crystal  space group  theory  ΔE$_f$ [eV per atom]
Cu2MgSn3S8  R-3m  DFT (r2SCAN)  -0.7